r2SCAN run on Hg₃Pb intermetallic in Cmcm finished: net magnetic moment = 0.00 μB/formula unit
LDA run on CoNb2O6 in P42/mnm (remark: other calculations of this phase find no net moment) finished: net magnetic moment = 3.00 μB/formula unit
r2SCAN run on V2MoPt in P4/mmm finished: net magnetic moment = 0.00 μB/formula unit
r2SCAN run on CaNiGeH in P4/nmm finished: net magnetic moment = 0.00 μB/formula unit
r²SCAN+U run on lutetium chromium tantalum oxide (Lu₂CrTaO₇) in Imma finished: net magnetic moment = 0.00 μB/formula unit
WC run on yttrium titanium niobium germanide (Y₂TiNbGe₂) in P4̄m2 finished: net magnetic moment = 0.00 μB/formula unit
r2SCAN run on CrPS₂ in C2/m finished: net magnetic moment = 0.00 μB/formula unit
B3LYP run on Fe₂P (diiron phosphide) in P6̄2m (remark: in its own antiferromagnetic order) finished: net magnetic moment = 0.00 μB/formula unit
PBEsol+SOC run on Fe₄AsP in Imma (remark: not the ground state) finished: net magnetic moment = 5.61 μB/formula unit
optB86b-vdW run on BaTe2S in Cmcm finished: net magnetic moment = 0.00 μB/formula unit
PBE run on antiperovskite Co₃GaN finished: net magnetic moment = 2.52 μB/formula unit
r²SCAN+U run on CuCoO(AsO₄) in C2/c finished: net magnetic moment = 0.00 μB/formula unit
LAK run on barium cerium molybdenum selenide (Ba₂CeMoSe₆) in P4/mmm (remark: doubtful; another spin order may be lower) finished: net magnetic moment = 2.19 μB/formula unit
r²SCAN+rVV10 run on Pb15RuTe24 in P1 finished: net magnetic moment = 0.00 μB/formula unit
r2SCAN run on NaPu(CO₃)₂ in Pmc2₁ finished: net magnetic moment = 0.00 μB/formula unit
r2SCAN run on ZnV₂O₆ (zinc metavanadate) in R3 finished: net magnetic moment = 0.00 μB/formula unit